Calculated properties

[r2SCAN+rVV10 with HSE06 band edges] tetragonal HfO2(100) with a cubic Cs2TeCl6(110) overlayer, coincidence cell 3: valence offset (film less substrate) = 0.378 eV, conduction offset (film less substrate) = -2.74 eV
[r2SCAN+rVV10 with HSE06 band edges] P63mc CdS(11-20) on Fm-3m HoN(100) (remark: 4f levels left out): valence offset (film less substrate) = -1.01 eV, conduction offset (film less substrate) = 0.36 eV
[r2SCAN+rVV10 with HSE06 band edges] tetragonal BiOF(001) with a kesterite Cu2ZnGeTe4(001) overlayer: valence offset (film less substrate) = 2.92 eV
[r2SCAN+rVV10 with HSE06 band edges] monoclinic V2O5(001) with a cubic SrF2(111) overlayer: valence offset (film less substrate) = 0.645 eV, conduction offset (film less substrate) = 6.88 eV
[r2SCAN+rVV10 with HSE06 band edges] rhombohedral KHoS2(0001) with a monoclinic Y2Si2O7(110) overlayer (remark: 4f levels left out): valence offset (film less substrate) = -4.42 eV, conduction offset (film less substrate) = -0.985 eV
[r2SCAN+rVV10 with HSE06 band edges] monoclinic Zn3Mo2O9(001) with a hexagonal CdSe(11-20) overlayer: valence offset (film less substrate) = 1.32 eV, conduction offset (film less substrate) = -1.63 eV
[r2SCAN+rVV10 with HSE06 band edges] orthorhombic CaTiO3(010) with a hexagonal ZnO(11-20) overlayer: valence offset (film less substrate) = 0.469 eV, conduction offset (film less substrate) = -0.936 eV
[r2SCAN+rVV10 with HSE06 band edges] cubic Si(110) with a scheelite-type CaZnF4(001) overlayer, coincidence cell 3: valence offset (film less substrate) = -4.63 eV, conduction offset (film less substrate) = 2.08 eV
[r2SCAN+rVV10 with HSE06 band edges] Fm-3m NaCl(100) on Pm-3m LaAlO3(100), fit 2: valence offset (film less substrate) = -0.415 eV, conduction offset (film less substrate) = 1.40 eV
[r2SCAN+rVV10 with HSE06 band edges] hexagonal BN(0001) with a rhombohedral CaPtF6(12-32) overlayer: valence offset (film less substrate) = -2.01 eV, conduction offset (film less substrate) = -2.88 eV
[r2SCAN+rVV10 with HSE06 band edges] orthorhombic Ag2GeS3(100) with a cubic AlP(110) overlayer: valence offset (film less substrate) = 0.04 eV, conduction offset (film less substrate) = 0.68 eV
[r2SCAN+rVV10 with HSE06 band edges] tetragonal ZnGeAs2(110) with a cubic CdS(110) overlayer: valence offset (film less substrate) = -1.48 eV, conduction offset (film less substrate) = -0.393 eV
[r2SCAN+rVV10 with HSE06 band edges] cubic Si(110) with a cubic AlAs(110) overlayer: valence offset (film less substrate) = -0.554 eV, conduction offset (film less substrate) = 0.310 eV
[r2SCAN+rVV10] tetragonal AlInP2(112) [zincblende (110)] with a cubic AlAs(110) overlayer, coincidence cell 4 (remark: this method missed its lab check): valence offset (film less substrate) = 0.05 eV, conduction offset (film less substrate) = -0.08 eV
[r2SCAN+rVV10 with HSE06 band edges] cubic PbS(100) with a cubic InP(100) overlayer: valence offset (film less substrate) = -0.24 eV
[r2SCAN+rVV10 with HSE06 band edges] hexagonal BN(0001) with a cubic PbSe(100) overlayer, coincidence cell 2: valence offset (film less substrate) = 2.35 eV, conduction offset (film less substrate) = -2.85 eV
[r2SCAN+rVV10 with HSE06 band edges] P63/mmc WS2(0001) on P-4m2 InGaAs2(112) [zincblende (110)]: valence offset (film less substrate) = -0.411 eV, conduction offset (film less substrate) = 0.534 eV
[r2SCAN+rVV10 with HSE06 band edges] cubic InP(100) with a tetragonal Sr3Ti2O7(001) overlayer: valence offset (film less substrate) = -2.26 eV, conduction offset (film less substrate) = -0.191 eV
[HSE] tetragonal AgInSe2(103) with a tetragonal CuGaTe2(103) overlayer, coincidence cell 2 (remark: not checked against measurements): valence offset (film less substrate) = 0.79 eV, conduction offset (film less substrate) = 1.11 eV
[r2SCAN+rVV10 with HSE06 band edges] Pnma SrY2O4(001) on I4/mmm Ca4Bi2O(001): valence offset (film less substrate) = -3.75 eV, conduction offset (film less substrate) = 0.63 eV
[r2SCAN+rVV10 with HSE06 band edges] hexagonal Si3N4(10-10) with a rock-salt MgO(100) overlayer: valence offset (film less substrate) = -2.07 eV, conduction offset (film less substrate) = -1.16 eV
[r2SCAN+rVV10 with HSE06 band edges] orthorhombic Zn2SnO4(001) [spinel (100)] with a tetragonal MgF2(110) overlayer: valence offset (film less substrate) = -3.27 eV, conduction offset (film less substrate) = 3.54 eV
[r2SCAN+rVV10 with HSE06 band edges] orthorhombic Sr3Sn2O7(100) with a tetragonal PbClF(001) overlayer: valence offset (film less substrate) = -1.64 eV, conduction offset (film less substrate) = -1.48 eV
[r2SCAN+rVV10 with HSE06 band edges] R-3m KLaO2(0001) on P-3m1 HfS2(0001): valence offset (film less substrate) = 0.894 eV, conduction offset (film less substrate) = 4.18 eV